Simulation summary

At the r2SCAN+rVV10 with HSE06 band edges level, the hexagonal GaN (10-10)/Zr3N4 (100) interface shows an Ev(GaN) - Ev(Zr3N4) of -1.10 eV and an Ec(GaN) - Ec(Zr3N4) of 0.143 eV.
According to r2SCAN+rVV10 with HSE06 band edges, the Ca2ZnN2 (001)/CaSO4 (010) interface has an Ev(Ca2ZnN2) - Ev(CaSO4) of 5.53 eV and an Ec(Ca2ZnN2) - Ec(CaSO4) of -1.09 eV.
At the r2SCAN+rVV10 with HSE06 band edges level, R-3 CrCl3(0001) on P63/mmc MoTe2(0001) shows an Ev(CrCl3) - Ev(MoTe2) of -2.85 eV and an Ec(CrCl3) - Ec(MoTe2) of -0.148 eV.
At the r2SCAN+rVV10 with HSE06 band edges level, Pnma GeSe(100) on I-42d AgInSe2(110) shows an Ev(GeSe) - Ev(AgInSe2) of 0.51 eV and an Ec(GeSe) - Ec(AgInSe2) of 0.96 eV.
According to r2SCAN+rVV10 with HSE06 band edges, Imma Zn2SnO4(010) [spinel (110)] on F-43m ZnTe(110) has an Ev(Zn2SnO4) - Ev(ZnTe) of -2.27 eV and an Ec(Zn2SnO4) - Ec(ZnTe) of -1.48 eV.
At the r2SCAN+rVV10 with HSE06 band edges level, the Mg2GeO4 (111)/BiNbO4 (010) interface shows an Ev(Mg2GeO4) - Ev(BiNbO4) of -0.419 eV and an Ec(Mg2GeO4) - Ec(BiNbO4) of 0.689 eV.
According to r2SCAN+rVV10 with HSE06 band edges, the SnO2 (110)/AuBr (001) interface has an Ev(SnO2) - Ev(AuBr) of -2.65 eV and an Ec(SnO2) - Ec(AuBr) of -2.31 eV.
According to r2SCAN+rVV10 with HSE06 band edges, the SrZnF4 (001)/Ge (100) interface has an Ev(SrZnF4) - Ev(Ge) of -6.29 eV and an Ec(SrZnF4) - Ec(Ge) of 0.697 eV.
According to r2SCAN+rVV10 with HSE06 band edges, the rhombohedral MoS2 (0001)/SnNb2O6 (100) interface has an Ev(MoS2) - Ev(SnNb2O6) of -0.05 eV and an Ec(MoS2) - Ec(SnNb2O6) of -1.12 eV.
According to r2SCAN+rVV10 with HSE06 band edges, the InSb (100)/SrS (100) interface has an Ev(InSb) - Ev(SrS) of 1.94 eV and an Ec(InSb) - Ec(SrS) of -1.39 eV.
According to r2SCAN+rVV10 with HSE06 band edges, the Fe2O3 (01-12)/CaMoO4 (001) interface has an Ev(Fe2O3) - Ev(CaMoO4) of 1.97 eV and an Ec(Fe2O3) - Ec(CaMoO4) of 0.59 eV.
At the r2SCAN+rVV10 with HSE06 band edges level, the orthorhombic perovskite BaTiO3 (010)/RuSi (110) interface shows an Ev(BaTiO3) - Ev(RuSi) of -3.14 eV and an Ec(BaTiO3) - Ec(RuSi) of -0.320 eV.
At the r2SCAN+rVV10 with HSE06 band edges level, the SrCaSn (100)/BAs (110) interface shows an Ev(SrCaSn) - Ev(BAs) of 0.767 eV and an Ec(SrCaSn) - Ec(BAs) of -0.368 eV.
At the r2SCAN+rVV10 with HSE06 band edges level, the RuAl2 (111)/As2Te3 (001) interface, fit 2 shows an Ev(RuAl2) - Ev(As2Te3) of 0.982 eV and an Ec(RuAl2) - Ec(As2Te3) of 0.911 eV.
At the r2SCAN+rVV10 with HSE06 band edges level, the PbSe (111)/Cr2O3 (0001) interface shows an Ev(PbSe) - Ev(Cr2O3) of 2.96 eV and an Ec(PbSe) - Ec(Cr2O3) of -1.28 eV.
According to r2SCAN+rVV10 with HSE06 band edges, the InSe (0001) [P6_3/mmc]/Ba2PbO4 (112) interface has an Ev(InSe) - Ev(Ba2PbO4) of 0.64 eV and an Ec(InSe) - Ec(Ba2PbO4) of -0.65 eV.